Computed values

## orthorhombic PHF4 (Pbcm)
r2SCAN+rVV10 results
volume of the unit cell (24 atoms): 283.7 Å³
volume per atom: 11.82 Å³

## trigonal CaGaGeH (P3m1)
PET-OMAD-S (machine-learned potential) results
unit cell volume (4 atoms): 67.72 Å³
volume per atom: 16.93 Å³